Computed values

| Compound | Space group | Theory | Remark | Result |
|---|---|---|---|---|
| ZrRhGa | P-6m2 | SevenNet-l3i5 (machine-learned potential) | - | unit cell volume (Z = 1) 52.57 Å³ |
| GdGaO3 | R3c | SevenNet-0 (machine-learned potential) | - | unit cell volume (hexagonal axes) 353.5 Å³; number of formula units Z 6 |
| MnCrAl | P4/nmm | PBEsol | - | unit cell volume 70.26 Å³; number of formula units Z 2 |
| L12 TiAl3 | - | vdW-DF3-opt1 | - | unit cell volume (4 atoms) 61.64 Å³ |
| Co3CuTe4 | P2/m | PBE | - | unit cell volume (Z = 1) 148.0 Å³ |
| V6GaAs | P4/mmm | r2SCAN+rVV10 | - | unit cell volume (Z = 1) 108.0 Å³ |
| D03 LaMg3 | - | PBE | - | unit cell volume 421.8 Å³; number of atoms in the cell 16 |
| Li2MgZrSe4 | P2/m | HSE06 | - | unit cell volume (Z = 1) 163.4 Å³ |
| PbSe2 | I4/mcm | r2SCAN+rVV10 | - | unit cell volume 321.0 Å³; number of formula units Z 4 |
| Zr2PdH2 | I4/mmm | r²SCAN | - | unit cell volume 129.2 Å³; number of formula units Z 2 |
| Sr2InSnN | P21/m | r2SCAN+rVV10 | - | unit cell volume 270.8 Å³; number of formula units Z 2 |
| Zr5VAu2 | P-4m2 | HSE06 | not the ground state | unit cell volume 160.5 Å³; number of atoms in the cell 8 |
| anti-Ruddlesden–Popper Ca4As2O | I4/mmm | MACE-MPA-0 (machine-learned potential) | - | unit cell volume (14 atoms) 325.8 Å³; volume per atom 23.27 Å³ |
| Ge3SiO8 | P2/m | PET-MAD-S 1.6+D3(BJ) (machine-learned potential) | - | unit cell volume (12 atoms) 106.4 Å³ |
| Al2Si4S11 | P-1 | r2SCAN+D3(BJ) | - | unit cell volume 402.3 Å³; number of formula units Z 1; volume per atom 23.66 Å³ |
| RbCdVF6 | Imma | PBE+U | - | unit cell volume (36 atoms) 646.2 Å³ |